First-principles data

r²SCAN+U run on triclinic F6MgV (P-1) finished: net magnetization = 0.12 μB/atom
r²SCAN shifted to the HSE06 gap run on monoclinic O6Rb2TeZn2 (C2/m) finished: absorption threshold for vertical transitions at α = 1 μm⁻¹ = 5.01 eV, computed absorption onset relative to the band gap = 1.09 eV, absorption threshold for vertical transitions at α = 10 μm⁻¹ = 5.48 eV, α_direct at λ = 589 nm = 0.00 per μm, theoretical maximum power conversion efficiency of a 0.5 μm thick solar cell from direct absorption = 0.0 %
r²SCAN+rVV10 run on tetragonal zinc tin phosphide (100)/tetragonal Ga2AsP(001) [zincblende (100)] interface, coincidence cell 4 finished: reversible work per unit area to separate the interface into two free surfaces = 2.35 J/m², minimum atom–atom separation across the interface = 2.35 angstrom, interfacial dipole step Δ_dip = -0.64 eV
r2SCAN meta-GGA run on rhombohedral AgBi2O6V (R3) finished: distance to the convex hull = 89 meV per atom, E_coh = 4.45 eV per atom, D_calc = 8.00 g/cm^3, formation energy with SOC = -1.438 eV per atom
r2SCAN meta-GGA run on orthorhombic HgS3Zn2 (Fdd2) finished: K/μ = 2.62, longitudinal sound velocity = 4.41 km/s, speed of sound (transverse waves) = 2.22 km/s, vm = 2.48 km/s, Debye temperature = 266 K, amorphous limit of the lattice thermal conductivity = 0.64 W/(m·K)
vdW-DF3-opt1 run on tetragonal AgAl3CoIr (I4/mmm) finished: average volume per atom = 13.8 A^3/atom
r2SCAN meta-GGA run on Mg5Si3 (I4/mcm) finished: heat of formation = -0.06 eV per atom
r2SCAN meta-GGA run on orthorhombic CoCrP (Pnma) finished: tensile modulus = 280 GPa
r2SCAN meta-GGA run on cubic calcium fluoride, oxygen–vacancy defect pair (O_{F}–Vac_{F}) (remark: the host may rearrange around O_F–v_F(+2)) finished: (+/2+) level relative to the valence band maximum = 0.41 eV
r2SCAN meta-GGA run on triclinic CuO8W2Zn (P1) finished: switching energy barrier ΔE (upper limit) = 256 meV per atom, polar double-well depth (upper bound) = 98.9 meV per atom, intrinsic coercive field Ec (upper bound) = 147 MV/cm, E_nonpolar − E_polar = 98.9 meV per atom
PET-MAD-S 1.6 (machine-learned potential) run on tetragonal Br2Cl4Cs2Si (I4/mmm) finished: average volume per atom = 31.6 A^3/atom
r²SCAN+rVV10 run on KLiI2Br6 (P1) finished: Li quadrupolar coupling magnitude = 0.089 MHz, highest zero-field quadrupole resonance frequency of the Li nuclei = 0.046 MHz